First-principles data

[r2SCAN + spin-orbit coupling] BaY6Si3B6O24F2 [P3m1], holes (remark: The holes are so heavy that they may hop rather than move in bands, which the calculation assumes): maximum power factor divided by relaxation time at 300 K = 9.0 ×10¹⁰ W/(m K² s), maximum power factor divided by relaxation time at 600 K = 9.1 ×10¹⁰ W/(m K² s)
[r2SCAN+rVV10 shifted to the HSE06 gap] Rb₇O₂Br₃ [I4/mmm, tetragonal]: long-wavelength refractive index = 1.64, clamped-ion dielectric permittivity ε(∞) = 2.70, optical constant n at 589 nm = 1.69, static electronic birefringence = 0.027, optical anisotropy Δn (589 nm) = 0.121, direct absorption edge (α = 1 μm⁻¹) = 2.00 eV
[r²SCAN] a-Sm₀.₈Nb₀.₂O₁.₇/GaN interface (remark: a learned potential made the glass): dielectric film density = 6.681 g/cm³, gate dielectric optical permittivity ε_opt = 4.161
[r²SCAN] ZrVB₄ [P6/mmm, hexagonal]: heat of formation = -0.87 eV/atom